{"formula": "M'-YTaO4", "xc": "hybrid DFT (HSE06)", "unit-cell volume [Å³]": 147.1, "number of atoms in the cell": 12}
{"formula": "silver copper fluoride Ag2Cu2F7", "sg": "C2/m, no. 12", "xc": "DFT (r2SCAN)", "cell volume [Å³]": 325.2, "number of formula units Z": 2}
{"formula": "LuOF", "sg": "R-3m, no. 166", "xc": "SevenNet-l3i5 (machine-learned potential)", "unit cell volume (hexagonal axes, Z = 6) [Å³]": 223.1}
{"formula": "zinc hafnium titanium nitride Zn2HfTiN4", "sg": "Pmn2_1, no. 31", "xc": "HSE06+D3", "conventional cell volume [Å³]": 177.1, "number of formula units Z": 2}